{"formula": "Ca2CuZn2Sb3", "sg": "P6_3/mmc", "xc": "r2SCAN+rVV10", "interband contribution to ε2 at 3 eV": 22, "interband contribution to ε2 at 5 eV": 9.6}
{"formula": "Ti2PtN", "sg": "Cmcm", "xc": "DFT (r2SCAN)", "interband contribution to ε2 at 0.5 eV": 46, "interband contribution to ε2 at 0.75 eV": 41, "interband contribution to ε2 at 1 eV": 33, "interband contribution to ε2 at 1.25 eV": 31, "interband contribution to ε2 at 1.5 eV": 35, "interband contribution to ε2 at 2 eV": 24}
{"formula": "Ca2PdZn4Ga3", "sg": "P-4m2", "xc": "DFT (r2SCAN)", "interband contribution to ε2 at 3 eV": 9.1, "interband contribution to ε2 at 5 eV": 5.8}
{"formula": "YPt6Ge", "sg": "P4/mmm", "xc": "DFT (r2SCAN)", "interband contribution to ε2 at 0.5 eV": 21, "interband contribution to ε2 at 0.75 eV": 25, "interband contribution to ε2 at 1 eV": 29, "interband contribution to ε2 at 1.25 eV": 31, "interband contribution to ε2 at 1.5 eV": 36, "interband contribution to ε2 at 2 eV": 27}